Calculated properties

1. Fe5Rh3 (Im-3m): r2SCAN (remark: metallic, and in good metals electrons carry most of the heat) κ_e at room temperature (Wiedemann–Franz, PBEsol) 170 W/(m K), bulk modulus divided by modulus of rigidity 2.00, longitudinal speed of sound 6.11 km s⁻¹, speed of sound (transverse waves) 3.35 km s⁻¹, Debye-averaged speed of sound 3.73 km s⁻¹, Debye temperature θ_D 472 K, minimal lattice thermal conductivity (k_min) 1.3 W/(m K)
2. ZrGaAl2 (I4/mmm): r2SCAN (remark: metallic, and in good metals electrons carry most of the heat) electronic thermal conductivity from the Wiedemann–Franz law at room temperature 62 W/(m K), bulk modulus divided by modulus of rigidity 1.27, longitudinal speed of sound 6.67 km s⁻¹, speed of sound (transverse waves) 4.13 km s⁻¹, Debye-averaged speed of sound 4.56 km s⁻¹, Debye temperature θ_D 523 K, minimal lattice thermal conductivity (k_min) 1.2 W/(m K)
3. ScSbSe (P4/nmm): r2SCAN (remark: metallic, and in good metals electrons carry most of the heat) electronic thermal conductivity from the Wiedemann–Franz law at room temperature 45 W/(m K), bulk modulus divided by modulus of rigidity 1.50, longitudinal speed of sound 4.51 km s⁻¹, speed of sound (transverse waves) 2.68 km s⁻¹, Debye-averaged speed of sound 2.97 km s⁻¹, Debye temperature θ_D 305 K, minimal lattice thermal conductivity (k_min) 0.65 W/(m K)
4. Zr2TaB6 (P6/mmm): r2SCAN (remark: metallic, and in good metals electrons carry most of the heat) κ_e at room temperature (Wiedemann–Franz, PBEsol) 130 W/(m K), bulk modulus divided by modulus of rigidity 1.17, longitudinal speed of sound 8.41 km s⁻¹, speed of sound (transverse waves) 5.32 km s⁻¹, Debye-averaged speed of sound 5.85 km s⁻¹, Debye temperature θ_D 812 K, minimal lattice thermal conductivity (k_min) 2.3 W/(m K)
5. YHfP2 (R-3m): r2SCAN (remark: metallic, and in good metals electrons carry most of the heat) electronic thermal conductivity from the Wiedemann–Franz law at room temperature 39 W/(m K), bulk modulus divided by modulus of rigidity 1.50, longitudinal speed of sound 5.73 km s⁻¹, speed of sound (transverse waves) 3.40 km s⁻¹, Debye-averaged speed of sound 3.77 km s⁻¹, Debye temperature θ_D 413 K, minimal lattice thermal conductivity (k_min) 0.95 W/(m K)
6. YTaN2 (Pnma): r2SCAN (remark: metallic, and in good metals electrons carry most of the heat) electronic thermal conductivity from the Wiedemann–Franz law at room temperature 11 W/(m K), bulk modulus divided by modulus of rigidity 1.49, longitudinal speed of sound 6.66 km s⁻¹, speed of sound (transverse waves) 3.96 km s⁻¹, Debye-averaged speed of sound 4.39 km s⁻¹, Debye temperature θ_D 562 K, minimal lattice thermal conductivity (k_min) 1.5 W/(m K)
7. V4SiC2P (P-6m2): r2SCAN (remark: metallic, and in good metals electrons carry most of the heat) electronic thermal conductivity from the Wiedemann–Franz law at room temperature 24 W/(m K), bulk modulus divided by modulus of rigidity 1.73, longitudinal speed of sound 8.63 km s⁻¹, speed of sound (transverse waves) 4.93 km s⁻¹, Debye-averaged speed of sound 5.48 km s⁻¹, Debye temperature θ_D 730 K, minimal lattice thermal conductivity (k_min) 2.1 W/(m K)
8. Nb4SiC2P (P-6m2): r2SCAN (remark: metallic, and in good metals electrons carry most of the heat) electronic thermal conductivity from the Wiedemann–Franz law at room temperature 30 W/(m K), bulk modulus divided by modulus of rigidity 1.71, longitudinal speed of sound 7.66 km s⁻¹, speed of sound (transverse waves) 4.39 km s⁻¹, Debye-averaged speed of sound 4.88 km s⁻¹, Debye temperature θ_D 606 K, minimal lattice thermal conductivity (k_min) 1.6 W/(m K)
9. Y4ZnTe3 (Cmmm): r2SCAN+rVV10 (remark: metallic, and in good metals electrons carry most of the heat) κ_e at room temperature (Wiedemann–Franz, r2SCAN) 18 W/(m K), bulk modulus divided by modulus of rigidity 1.84, longitudinal speed of sound 4.25 km s⁻¹, speed of sound (transverse waves) 2.39 km s⁻¹, Debye-averaged speed of sound 2.66 km s⁻¹, Debye temperature θ_D 260 K, minimal lattice thermal conductivity (k_min) 0.54 W/(m K)
10. Pt7Cu (Fm-3m), at 300 K: r2SCAN (remark: metallic, and in good metals electrons carry most of the heat; the lattice part leaves out scattering by electrons, so may be too high) electronic thermal conductivity from the Wiedemann–Franz law at room temperature 76 W/(m K), lattice thermal conductivity κ_L 4.7 W/(m K), lattice thermal conductivity without isotope scattering 4.7 W/(m K), κ_L at 100 nm grain size 3.7 W/(m K), lattice component of thermal diffusivity 1.7 mm²/s, C_V per unit volume 2.70 MJ/(m³ K), heat-capacity-weighted anharmonic linewidth (% of frequency) 1.8